Simulation summary

Rh5Sr6O15 (No. 155), XPS O 1s signal, reference: IrO2, in space group 136; r2SCAN; initial state part of the shift: -1.48 eV